Computed values

Q: What does r²SCAN, from the optical spectrum give for Sr3LaO4 (I4/mmm)?
A: The free-carrier plasma frequency ω_p is 3.70 eV.